First-principles data

## Al2GaIrSc3Ge2 (No. 38)
r2SCAN results
DOS at the Fermi level: 0.27 per eV per atom

## Zn3Cu7Ni2 (No. 139)
r2SCAN results
DOS at the Fermi level: 0.35 per eV per atom

## Zn2NiTi2 (No. 129)
r2SCAN results
DOS at the Fermi level: 0.54 per eV per atom

## LaCu2AlGe (P4/nmm)
r2SCAN results
DOS at the Fermi level: 0.39 per eV per atom